Calculated properties

| crystal | space group | method | remark | energy of mixing from AlSiO3 and AlSiS3 in the P-31m structure [meV/atom] |
|---|---|---|---|---|
| Al2Si2S5O | Cm | AM05 | doubtful: it includes the strain energy of another functional's geometry | 63.29 |